| compound | space group | case | theory | remark | result |
|---|---|---|---|---|---|
| Ag3ZnAl2 intermetallic | Pmmn | - | r2SCAN meta-GGA | - | ε2 at 3 eV excluding the intraband (Drude) term 14; ε2 at 5 eV excluding the intraband (Drude) term 3.3 |
| glassy Si95C5 (2.349 g/cc) | - | - | r²SCAN+rVV10 | a learned potential made the glass | isochoric specific heat capacity from harmonic phonons at 500 K 0.835 J/(g K); isochoric specific heat capacity from harmonic phonons at 600 K 0.857 J/(g K) |
| MgAlInGeO6 | R3 | - | r2SCAN meta-GGA | - | effective mass of electrons 0.31 m0 |
| VMnRuGa intermetallic | P4mm | - | r2SCAN meta-GGA | - | electron occupation of the 4s subshell per gallium atom 1.1; occupied Ga 4s band center relative to the Fermi level -7.83 eV; electron occupation of the 4p subshell per gallium atom 2.4; occupied Ga 4p band center relative to the Fermi level -4.12 eV |
| Mg4CdS5 (magnesium cadmium sulfide) | I-4m2 | Li substitutional on Mg (LiMg), 4e site (0, 0, 0.4) | r²SCAN with HSE06 band edges | - | acceptor level (0/−1) above Ev 1.05 eV; acceptor level (0/−1) below Ec 2.69 eV |
| Zr6CoSn2 intermetallic | P-62m | - | r2SCAN meta-GGA | - | shear modulus 59.7 GPa; Young's modulus 153 GPa; transverse contraction ratio 0.28; theoretical density 7.27 g/cm^3; bulk modulus B 116 GPa; universal anisotropic index 0.33 |
| Rh3In intermetallic | Pm-3m | - | HISS | - | lowest optical-branch frequency at the BZ center (negative for an imaginary mode) 145.6 cm^-1 |
| MgAgZnAl intermetallic | F-43m | - | r2SCAN meta-GGA | - | lightness in the CIE L*a*b* color space 94; CIE 1976 a* coordinate 0.00; b* 1; metric chroma C*ab 1 |
| (110)-oriented L21 Ni2TaAl surface | - | terminated by Ni2TaAl over Ni2TaAl | r2SCAN meta-GGA | - | Ni surface-atom displacement along the outward normal, referenced to the slab center -0.15 angstrom; Ta surface-atom displacement along the outward normal, referenced to the slab center 0.03 angstrom; Al surface-atom displacement along the outward normal, referenced to the slab center 0.01 angstrom |
| RuRh3 intermetallic | P4/mmm | - | r2SCAN meta-GGA | - | Bader partial charge averaged over Ru sites 0.17 e; Bader partial charge averaged over Rh sites -0.06 e |
| LaScAgGa intermetallic | F-43m | - | r2SCAN meta-GGA | - | orbital-resolved DOS at EF for La 5d (eV⁻¹ per La atom) 1.06; orbital-resolved DOS at EF for La 4f (eV⁻¹ per La atom) 0.076; orbital-resolved DOS at EF for Sc 3d (eV⁻¹ per Sc atom) 1.36; orbital-resolved DOS at EF for Ag 4d (eV⁻¹ per Ag atom) 0.096; orbital-resolved DOS at EF for Ga 4s (eV⁻¹ per Ga atom) 0.019; orbital-resolved DOS at EF for Ga 4p (eV⁻¹ per Ga atom) 0.17 |
| Sr2MgPd4P3 (strontium magnesium palladium phosphide) | P-4m2 | - | r2SCAN meta-GGA | - | Bader partial charge averaged over Sr sites 1.39 e; Bader partial charge averaged over Mg sites 1.54 e; Bader partial charge averaged over Pd sites -0.58 e; Bader partial charge averaged over P sites -0.67 e |
| Pt6CuGa intermetallic | Fm-3m | - | PBEsol + SOC | - | ħω_p 4.1 eV; r.m.s. band velocity at the Fermi level 0.29 ×10⁶ m/s; ω_log 11 meV; λ-weighted rms phonon frequency √⟨ω²⟩ 13 meV; Eliashberg function moment 2∫ω α²F(ω) dω 100 meV²; energy below which phonons contribute 50% of the EPC constant λ 12 meV |
| Ta3Nb5 intermetallic | P4/mmm | (110) face, 6.9-Å-thick slab | r²SCAN+D3(BJ)-ATM | doubtful: it includes the strain energy of another functional's geometry | γ_surf 2.59 J m-2 |
| Tl2CeSe2Cl2 | I4/mmm | - | r²SCAN+rVV10 | - | Bader partial charge averaged over Tl sites 0.68 e; Bader partial charge averaged over Ce sites 1.95 e; Bader partial charge averaged over Se sites -0.96 e; Bader partial charge averaged over Cl sites -0.69 e |
| NiIn2S4 (nickel indium sulfide) | Imma | - | r2SCAN meta-GGA | - | m*_DOS (electrons) 0.31 m0; conduction-band effective DOS at room temperature 4.3e+18 cm⁻³; energy separation to the next conduction band of the same spin 0.00 eV; hole effective mass 1.0 m0; hole density-of-states effective mass 2.1 m0; valence-band effective DOS at room temperature 7.6e+19 cm⁻³ |
| GdSeF | P4/nmm | cell parameters taken from GdSF | r²SCAN+SOC | - | largest local spin magnetic moment μ_spin 6.737 μ_B; maximum absolute m_orb over all atomic sites 0.001 μ_B |
| Ba2SrBiO6 (barium strontium bismuth oxide) | P21/c | - | r2SCAN meta-GGA | - | magnitude of ms(O) with SOC 0.16 μ_B; spin contribution to the total magnetic moment with SOC 1.00 μB per formula unit |
| CaIrO3 | R-3 | - | r2SCAN meta-GGA | - | electron occupation of the 5d subshell per iridium atom 6.7; occupied Ir 5d band center relative to the Fermi level -3.47 eV; electron occupation of the 2p subshell per oxygen atom 5.0; occupied O 2p band center relative to the Fermi level -4.60 eV |
| HfMo2Fe9 intermetallic | R-3m | - | r2SCAN meta-GGA | - | total magnetic moment per atom 1.74 μB/atom |
| quartz (SiO2) | P3221 | Zr substitutional on Si complexed with a vacant Si site (ZrSi–VSi) | HSE06 hybrid DFT | Zr_Si–v_Si(-2) can rearrange into a lower defect; Zr_Si–v_Si(-2) may not be converged; Zr_Si–v_Si(-4) can rearrange into a lower defect; Zr_Si–v_Si(-4) has rearranged away from the named sites; Zr_Si–v_Si(-4) may not be converged; Zr_Si–v_Si can rearrange into a lower defect | transition level (−2/−4) above Ev 5.95 eV; transition level (−2/−4) below Ec 1.83 eV |
| Ba2Rh3IrGe4 (barium rhodium iridium germanide) | P-4m2 | - | r2SCAN meta-GGA | - | ratio of absorption cross-section to particle volume for a small sphere suspended in water at wavelengths of 400 to 700 nm 17 μm²/μm³; ratio of absorption cross-section to particle volume for a small sphere suspended in water at wavelengths of 700 to 1350 nm 5.7 μm²/μm³ |
| rock-salt LiI(110)/orthorhombic CsS(101) interface, fit 2 | - | - | r²SCAN+rVV10 | - | interfacial work of separation 0.484 J m-2; shortest nearest-neighbour distance across the interface 2.35 angstrom; interface dipole potential step ΔV 2.67 eV |
| CuHg2AlTe4 (copper mercury aluminum telluride) | Pmn21 | F substitutional on Te (FTe), site at 0 0.14 0.65, multiplicity 2, Wyckoff letter a | r²SCAN+rVV10 with HSE06 band edges | - | transition level (+1/−1) above Ev 0.39 eV; transition level (+1/−1) below Ec 0.62 eV |
| CuGe3Si | P-3m1 | - | r2SCAN meta-GGA | - | total magnetic moment per atom 0.00 μB/atom |
| Re(0001) in contact with SrMoO4(112) | - | - | r²SCAN+rVV10 with HSE06 band edges | - | n-type barrier height 1.11 eV |
| SrZn2As2 (strontium zinc arsenide) | P-3m1 | Li substitutional on Sr (LiSr) | DD-RSH-CAM | - | acceptor level (0/−1) above Ev 0.01 eV; acceptor level (0/−1) below Ec 1.31 eV |
| glassy Si0.92Ba0.08O0.491N0.953 | - | - | r²SCAN with HSE06's shift | a learned potential made the glass | computed Tauc gap 4.721 eV; RI at 633 nm 1.840 |
| Ba2BiInSe5 (barium bismuth indium selenide) | Cmc21 | electron transport | r²SCAN + SOC | - | maximum PF/τ at room temperature 6.7 ×10¹⁰ W/(m K² s); maximum PF/τ at 600 K 15 ×10¹⁰ W/(m K² s); maximum PF/τ at 900 K 21 ×10¹⁰ W/(m K² s) |
| HfTi2O6 (hafnium titanium oxide) | Fddd | - | r2SCAN meta-GGA | - | formation enthalpy -3.45 eV atom⁻¹ |
| Co5Pt | Cmmm | - | r2SCAN meta-GGA | - | Re(ε) at 633 nm -10; imaginary part of the dielectric function at 633 nm 22 |
| CoNi7Si8 (cobalt nickel silicide) | P-1 | - | r2SCAN meta-GGA | - | RMS atomic displacement (Si, a axis, 298 K) 0.070 angstrom; rms displacement of Si along the b axis at 298 K 0.069 angstrom; rms vibrational amplitude of silicon in the c direction at 298 K 0.068 angstrom |